Within HSE06, Ga3Al2As3Sb2 in Cm is found to have a unit cell volume of 504.8 Å³ and a number of formula units Z of 2. Within PET-OMAD-S (machine-learned potential), chalcopyrite copper indium selenide is found to have a unit cell volume of 385.5 Å³, a number of atoms in the cell of 16 and a volume per atom of 24.09 Å³.